formula; symmetry; system; method; remark; energy relative to the P1 order [meV/atom]
CuTaVO₆; No. 2; P1̄ atomic arrangement with 33% mixed pairs; HSE06 hybrid DFT; "not the ground state; doubtful: it includes the strain energy of another functional's geometry"; -17.09